Calculations on rhombohedral BiAlO3 [R3c] (+2.4% biaxial strain in the (11-20) plane, other dimensions held) with r²SCAN (remark: without LO-TO splitting) yield a highest phonon wavenumber at q = 0 (without LO–TO splitting) of 719 cm-1.
With r2SCAN+U+rVV10, we obtain for Cs2TlCu2Cl6 [C2/m] a magnetization M of 0.00 μB per atom.
Calculations on boron incorporated on the copper sublattice in BaCu2O2 [I4_1/amd] (substitution level 1/12) with HSE (remark: doubtful: it includes the strain energy of another functional's geometry) yield a substitutional energy of -0.37 eV.
With r2SCAN+rVV10, we obtain for Pd(001) on AlN(11−20) (wurtzite structure) (remark: this method failed its lab check) a W_sep of 2.45 J/m², an effective work of adhesion min(W_sep, 2γ_metal) of 2.45 J/m² and a Young's contact angle of 80 deg.
With r2SCAN+rVV10, we obtain for C13H11NO5S [P-1] a calculated Eg^dir of 3.31 eV.
Calculations on Pt5CoAl4 [P4/mmm] with LDA yield a magnetization M of 0.18 μB per atom.
Calculations on Ba4Zn5Al [I4mm] with r²SCAN yield a μ_0M_s of 0.035 T and an electron spin polarisation at εF of 68 %.
Calculations on LaSb3S6 [P2_1/m] with r2SCAN+rVV10 yield an E above hull of 4 meV atom⁻¹, a cohesive energy of the solid of 3.98 eV/atom, a ρ_calc of 4.52 g/cc and a formation energy per atom including spin-orbit coupling of -0.863 eV/atom.
Calculations on TiAl3-type VPt3 with r²SCAN (remark: without LO-TO splitting) yield a highest phonon wavenumber at q = 0 (without LO–TO splitting) of 187 cm-1.
Calculations on HfV2O6 [Cm] with r2SCAN+U and HSE06 (remark: signs depend on the cell's orientation) yield a piezo coefficient d11 of -2.2 pC/N, a piezo coefficient d12 of 2.1 pC/N, a piezo coefficient d13 of 1.6 pC/N, a piezo coefficient d15 of 8.5 pC/N, a piezo coefficient d24 of 12.5 pC/N and a piezo coefficient d26 of 8.4 pC/N.
Calculations on BaLu2O4 [Fd-3m] with MACE-MPA-0 (machine-learned potential) yield a formation energy per atom of -3.48 eV/atom.
Calculations on Zn4Ta2O9 [P-1] with r²SCAN yield an E above hull of 29 meV atom⁻¹, a cohesive energy of the solid of 5.46 eV/atom, a ρ_calc of 7.30 g/cc and a formation energy per atom including spin-orbit coupling of -2.300 eV/atom.
With r²SCAN, we obtain for amorphous Mg0.6Sc0.4O1.2 on monolayer MoTe2 (remark: a learned potential made the glass; this method failed its lab check) an insulator density of 3.260 g/cc and an electronic dielectric constant of the gate insulator of 3.437.
Calculations on S on Ga's site in Ga5As3S3 [Pmm2] (site 2h at 0.5 0.17 0.5) with r2SCAN with HSE06 band edges yield a (3-/2-) triple acceptor level above the valence band of 1.60 eV and a (3-/2-) triple acceptor level below the conduction band of 0.11 eV.
With r2SCAN with HSE06 band edges, we obtain for Zn on Sn's site in Zn2SnSiP4 [I-4] (in the growth that favours it most) (remark: further charges may be stable) a formation energy ΔEf with the Fermi level at the center of the bandgap of 0.53 eV.
With a dielectric-dependent hybrid+SOC, we obtain for the lead titanate/calcium stannate heterojunction (substrate: BaHf0.25Ti0.75O3(001)) (remark: this method failed a lab check: barrier for electrons) a conduction-band edge of CaSnO3 above that of PbTiO3 of 0.420 eV.
Calculations on SrCaMgAsSb [Cmc2_1] with sX-LDA yield a calculated band gap of 1.27 eV.
Calculations on NaCl-type plutonium phosphide with r²SCAN yield a μ_Pu of 4.69 μB and a μ_P of -0.19 μB. Measurements on it find an ordered moment of 0.77 μB (NaCl type, for Pu, neutron diffraction).
With r2SCAN with HSE06 band edges, we obtain for aluminum incorporated on the zirconium sublattice in SrZr4(AsO4)6 [R-3] (Wyckoff position 6c at (0, 0, 0.15)) (remark: further charges may be stable) a ZPL energy for electron capture by the 0 charge state of 4.61 eV, a dFC (electron capture, initial charge state 0) of 1.66 eV, a mean phonon energy Eph for capture of an electron by the 0 charge state of 66 meV, a lower limit of the Huang-Rhys parameter for electron capture at q = 0 of 25.2, a classical electron capture barrier ΔEb (initial charge 0) of 1.31 eV and a free-to-bound emission peak (radiative electron capture, initial q = 0) of 2.95 eV.
Calculations on IrVO4 [I4_1md] with r2SCAN+U yield a ρ_calc of 8.27 g/cc, an energy above the convex hull of competing phases of 18 meV atom⁻¹ and a DOS at the Fermi level of 0.21 per eV per atom.
With r²SCAN, we obtain for Mg3AlSn2 [Cmmm] an occupation n_3p per Al atom of 2.7, a band center ε_3p − EF of occupied Al states of -3.38 eV, an occupation n_5s per Sn atom of 1.7, a band center ε_5s − EF of occupied Sn states of -7.33 eV, an occupation n_5p per Sn atom of 3.4 and a band center ε_5p − EF of occupied Sn states of -3.13 eV.
Calculations on nitrogen incorporated on the oxygen sublattice in Lu2Ge2O7 (lutetium digermanate) [P-1] (Wyckoff position 2i (0.04, 0.9, 0.64), at the chemical potential limit that most favours the defect) with r2SCAN with HSE06 band edges yield an energy of formation for net charge 0 with the electron chemical potential at the VBM of 3.39 eV and an energy of formation for net charge -1 with the electron chemical potential at the VBM of 5.53 eV.
Calculations on a missing mercury atom in Rb2Hg3S4 [Ibam] (8g site at (0, 0.34, 0.25)) with r2SCAN+rVV10 with HSE06 band edges (remark: further charges may be stable) yield a (2+/3+) triple donor level above the valence band of 0.22 eV, a (2+/3+) triple donor level below the conduction band of 2.51 eV, a (0/2+) transition level above the valence band of 0.91 eV, a (0/2+) transition level below the conduction band of 1.82 eV, a (2-/0) transition level above the valence band of 1.45 eV and a (2-/0) transition level below the conduction band of 1.28 eV.
With r²SCAN, we obtain for HfAu4Al3 [R-3m] an EFG asymmetry (Hf) of 0.04.